Calculated properties

* MoNb in Pm-3m, No. 221: DFT (PBE) E<sub>f</sub> -0.12 eV per atom
* Rh<sub>2</sub>Cr<sub>7</sub>Mg in P4/mmm, No. 123: DFT (r2SCAN) E<sub>f</sub> -0.08 eV per atom
* MnLi<sub>2</sub>KF<sub>6</sub> in P-1, No. 2: r2SCAN+U E<sub>f</sub> -2.98 eV per atom
* CuK<sub>4</sub>O<sub>2</sub>I<sub>2</sub> in Ibam, No. 72: r2SCAN+rVV10 E<sub>f</sub> -1.38 eV per atom